Simulation summary

According to r2SCAN+U, Cu3SiO4 [Cmme] has a theoretical smallest direct band-gap energy Eg,dir of 1.16 eV. According to hybrid DFT (HSE06), orthorhombic F5 Np1 Tl1 [Immm] has a theoretical smallest direct band-gap energy Eg,dir of 4.02 eV. At the r2SCAN+U level, rhombohedral Cs1 F9 Ni2 Ra2 [R3m] shows an average Cs Bader charge of 0.91 e, an average Ra Bader charge of 1.77 e, an average Ni Bader charge of 1.47 e and an average F Bader charge of -0.82 e. At the DFT (r2SCAN) level, rhombohedral Co1 Cu1 Sn6 [R-3] shows a lowest optical-branch frequency at the BZ center (negative for an imaginary mode) of 16.43 cm^-1. According to DFT (r2SCAN), tetragonal Fe9 Si2 Zn1 [I4/mmm] has a 450 nm reflectance of 52 %, a 550 nm reflectance of 58 %, a 633 nm reflectance of 56 % and a 650 nm reflectance of 55 %. According to DFT (r2SCAN), Sr2ZnO2Se [R3m] has a density ρ of 4.96 g/cm³, an energy relative to competing phases of 82 meV atom⁻¹ and an E_coh per atom of 4.47 eV atom⁻¹. At the DFT (PBEsol) level, orthorhombic Ca1 Ge1 [Cmcm] (-1.5% biaxial strain in the (001) plane) shows a density of electronic states g(E) within roughly 0.2 eV on either side of the Fermi level of 0.447 states/eV per atom, an average vF of 3.845 10⁵ m/s, an E_strain of 3.786 meV atom⁻¹ and a mean in-plane stress (negative in compression) of -1.749 GPa. At the r2SCAN with HSE06 band edges level, interstitial H in wurtzite BeO [P63mc] shows a full width at half maximum of the emission band at 300 K for hole capture at charge -1 of 1.15 eV. According to PET-OMAD-S (machine-learned potential), trigonal Ga5 N8 Sc3 [P3m1] has a lowest optical-branch frequency at the BZ center (negative for an imaginary mode) of 41.60 cm^-1. According to HSE06 with spin–orbit coupling, electron transport in orthorhombic Ir1 P1 Te1 [Pbca] has a thermoelectric power (TEP) at 300 K with doping of 1e+18 per cubic centimetre of -476 μV K⁻¹, a thermoelectric power (TEP) at 300 K with doping of 1e+19 per cubic centimetre of -281 μV K⁻¹, a thermoelectric power (TEP) at 300 K with doping of 1e+20 per cubic centimetre of -112 μV K⁻¹ and a thermoelectric power (TEP) at 300 K with doping of 1e+21 per cubic centimetre of -35 μV K⁻¹. According to DFT (r2SCAN), orthorhombic Cu1 S3 Tl1 Zr1 [Cmcm] has a modulus of elasticity in shear of 27 GPa and an E-modulus of 68 GPa. At the SevenNet-0 (machine-learned potential) level, tetragonal As1 La1 Pd1 Rh1 Sb1 [P4/nmm] shows a stiffness matrix element C44 of 22.12 GPa, a ν_VRH of 0.408, a polycrystalline longitudinal elastic wave velocity vl of 4.078 km s⁻¹, a polycrystalline transverse sound velocity of 1.605 km s⁻¹ and a θD from elastic constants of 195.7 K. At the DFT (PBEsol) level, rhombohedral Be3 S2 Se2 Zn1 [R3m] (-3% biaxial strain in the (0001) plane) shows a lowest optical-branch frequency at the BZ center (negative for an imaginary mode) of 57.36 cm^-1, an orientationally averaged electronic relative permittivity εr,∞ of 6.148, a mean long-wavelength refractive index of 2.480 and a linear birefringence (e-ray index minus o-ray index) of 0.056. At the DFT (r2SCAN) level, ScAg4Zn5 [P4/mmm] shows a n(Sc 3d) per atom summed over filled states of 2.3, an occupied Sc 3d band center relative to the Fermi level of -1.51 eV, a n(Ag 4d) per atom summed over filled states of 9.9, an occupied Ag 4d band center relative to the Fermi level of -5.36 eV, a n(Zn 3d) per atom summed over filled states of 10 and an occupied Zn 3d band center relative to the Fermi level of -7.68 eV. According to hybrid DFT (HSE06), Bi2Ti2O7 [Fd-3m] has a formation enthalpy of -2.22 eV atom⁻¹. According to DFT (r2SCAN), rhombohedral Be15 Li1 Pd2 [R-3m] has a bulk modulus B0 of 126 GPa. At the DFT (r2SCAN) level, monoclinic Ca2 La1 O6 Ta1 [Pc] shows a stiffness coefficient c11 of 234 GPa, a stiffness coefficient c12 of 112 GPa, a stiffness coefficient c13 of 90.8 GPa, a stiffness coefficient c22 of 237 GPa, a stiffness coefficient c23 of 86.6 GPa and a stiffness coefficient c33 of 217 GPa. At the r2SCAN+rVV10 level, NiAl(110) on TiC(110) (rock salt structure) shows an interfacial spacing d of 1.62 Å. According to hybrid DFT (HSE06), monoclinic Cd2 K1 O10 P3 [P21/m] has a theoretical electronic band gap of 5.47 eV. According to r2SCAN+rVV10 with HSE06 band edges, Mn on the Sn site (Mn_Sn) in orthorhombic S4 Sn1 Sr2 [Ama2] (remark: further charges may be stable) has a number of unpaired electrons in the +1 charge state of 2, a number of unpaired electrons in the 0 charge state of 3, a number of unpaired electrons in the -1 charge state of 4 and a number of unpaired electrons in the -2 charge state of 5. According to DFT (r2SCAN), tetragonal Ca1 Co1 Ge2 Mn1 [I-4m2] has a volume of 17.3 Å³/atom. According to r2SCAN with HSE06 band edges, Ta on the C site (Ta_C) in 4H-carborundum [P63mc] (site 2a at 0 0 0.19) has a number of unpaired electrons in the +2 charge state of 1, a number of unpaired electrons in the +1 charge state of 0.00 and a number of unpaired electrons in the 0 charge state of 1. At the r2SCAN+rVV10 level, orthorhombic K2 P3 [Fddd] shows a mean Bader basin volume V_Bader of K of 22.2 Å^3 and a mean Bader basin volume V_Bader of P of 31.9 Å^3. According to DFT (PBEsol), orthorhombic Mn3 P1 [Cmcm] (remark: not the ground state) has a net magnetic moment μ of 0.35 μB per atom.